Calculated properties

La1 O2 in Amm2 by DFT-PBEsol → volume of the conventional unit cell 181.2 Å³, number of atoms in the cell 12, volume per atom 15.10 Å³
ScGaAl2P4 in Pm by GFN1-xTB (tight binding) → conventional cell volume (Z = 2) 342.5 Å³, volume per atom 21.41 Å³
Al2 N5 Sc2 Y1 in R-3m by DFT-PBEsol → unit cell volume (hexagonal axes) 319.3 Å³, number of formula units Z 3, volume per atom 10.64 Å³
Lu2AuCu in Pmc21 by r2SCAN+D3(BJ) → unit cell volume (8 atoms) 166.3 Å³, volume per atom 20.79 Å³
CsPF6 in F-43m by DFT-r2SCAN → cell volume 713.3 Å³, number of formula units Z 4, volume per atom 22.29 Å³
GeBi2SeTe3 in Imm2 by DFT-PBEsol → unit cell volume 442.4 Å³, number of formula units Z 2, volume per atom 31.60 Å³
Ag2 Bi6 S5 Te5 in Pm by DFT-PBE → unit cell volume 541.8 Å³, number of formula units Z 1
Au1 Cu1 V6 in Pm-3 by r2SCAN+rVV10 → unit-cell volume (8 atoms) 107.4 Å³
PbTiO3 in I4/mcm by RPBE → unit cell volume 256.6 Å³, number of formula units Z 4
F6 Mn1 Sn1 in Fm-3m by DFT-r2SCAN (remark: not the ground state) → cell volume 536.5 Å³, number of atoms in the cell 32, volume per atom 16.77 Å³
Cu1 Nb1 Sc1 in P4/nmm by DFT-r2SCAN → unit cell volume 104.7 Å³, number of atoms in the cell 6
As1 Li1 Sn1 in P63mc by DFT-r2SCAN → volume of the conventional unit cell 137.6 Å³, number of formula units Z 2
B4 Mo1 Ti3 in Pm by DFT-r2SCAN → unit-cell volume 83.12 Å³, number of formula units Z 1
ZrV3 in Fm-3m by DFT-HSE06 → unit cell volume 243.0 Å³, number of formula units Z 4
ordered TiGe0.5Si1.5 in C222 by LAK → cell volume (24 atoms) 351.3 Å³
PbSnO2 in P4/nmm by PBE+D3(BJ) → unit cell volume (Z = 2) 151.7 Å³